formula, space group, functional, result
orthorhombic SrTaO2N, No. 40, r2SCAN shifted to the HSE06 gap, computed absorption onset relative to the band gap 0.18 eV; absorption threshold for vertical transitions at α = 10 μm⁻¹ 3.12 eV; direct contribution to the absorption coefficient at 589 nm 0.00 per μm; limiting efficiency of a 0.5-micrometre-thick solar cell based on the direct absorption spectrum 15.4 %
K5Te3, I4/m, r2SCAN+rVV10 shifted to the HSE06 gap, computed absorption onset relative to the band gap 1.95 eV; absorption threshold for vertical transitions at α = 10 μm⁻¹ 2.86 eV; direct contribution to the absorption coefficient at 589 nm 0.35 per μm; limiting efficiency of a 0.5-micrometre-thick solar cell based on the direct absorption spectrum 7.5 %
rhombohedral Ca2PbI6, No. 166, r2SCAN shifted to the HSE06 gap + SOC, computed absorption onset relative to the band gap 0.04 eV; absorption threshold for vertical transitions at α = 10 μm⁻¹ 3.28 eV; direct contribution to the absorption coefficient at 589 nm 0.00 per μm; limiting efficiency of a 0.5-micrometre-thick solar cell based on the direct absorption spectrum 13.9 %
Ca2CuUS5, Cmc21, r2SCAN shifted to the HSE06 gap, computed absorption onset relative to the band gap 0.23 eV; absorption threshold for vertical transitions at α = 10 μm⁻¹ 2.59 eV; direct contribution to the absorption coefficient at 589 nm 3.5 per μm; limiting efficiency of a 0.5-micrometre-thick solar cell based on the direct absorption spectrum 22.3 %
triclinic C4H9N9O5, No. 2, r2SCAN+rVV10 shifted to the HSE06 gap, computed absorption onset relative to the band gap 0.01 eV; absorption threshold for vertical transitions at α = 10 μm⁻¹ 3.80 eV; direct contribution to the absorption coefficient at 589 nm 0.00 per μm; limiting efficiency of a 0.5-micrometre-thick solar cell based on the direct absorption spectrum 8.6 %
rhombohedral LiAcMn2H8, No. 148, r2SCAN shifted to the HSE06 gap, computed absorption onset relative to the band gap 0.02 eV; absorption threshold for vertical transitions at α = 10 μm⁻¹ 2.83 eV; direct contribution to the absorption coefficient at 589 nm 0.00 per μm; limiting efficiency of a 0.5-micrometre-thick solar cell based on the direct absorption spectrum 15.3 %
monoclinic K2Pb2Te2Se, No. 12, r2SCAN shifted to the HSE06 gap + SOC, computed absorption onset relative to the band gap 0.21 eV; direct contribution to the absorption coefficient at 589 nm 15 per μm; limiting efficiency of a 0.5-micrometre-thick solar cell based on the direct absorption spectrum 20.3 %
KNa3Cu2P2, Pm, r2SCAN shifted to the HSE06 gap, computed absorption onset relative to the band gap 0.50 eV; absorption threshold for vertical transitions at α = 10 μm⁻¹ 2.02 eV; limiting efficiency of a 0.5-micrometre-thick solar cell based on the direct absorption spectrum 17.6 %